First-principles data

Within r2SCAN, interstitial F in BaGdO2 (space group R-3m) is found to have an Eb of one added F atom of 4.77 eV, a lattice volume expansion due to a single fluorine interstitial of 14.2 Å³ and a Δμ_tot of the cell upon incorporation of a single F atom of 0.15 Bohr magnetons.